crystal & symmetry & theory & remark & result \\
\hline
monoclinic SiPN3 & No. 9 & r2SCAN meta-GGA & signs depend on the cell's orientation & piezoelectric strain constant d31 0.2 pC/N; piezoelectric strain constant d32 -1.1 pC/N; piezoelectric strain constant d33 -0.1 pC/N; piezoelectric strain constant d35 0.2 pC/N \\
orthorhombic BeSeO3·H2O & No. 19 & r2SCAN meta-GGA & signs depend on the cell's orientation & piezoelectric strain constant d14 4.3 pC/N; piezoelectric strain constant d25 2.0 pC/N; piezoelectric strain constant d36 -1.6 pC/N \\
tetragonal barium tin nitride BaSnN2 & No. 122 & r2SCAN meta-GGA & signs depend on the cell's orientation & piezoelectric strain constant d14 8.9 pC/N; piezoelectric strain constant d36 105 pC/N \\
trigonal SrCoAsO6 & No. 149 & r²SCAN+U and HSE06 & signs depend on the cell's orientation & piezoelectric strain constant d14 -0.3 pC/N; piezoelectric strain constant d22 -0.6 pC/N \\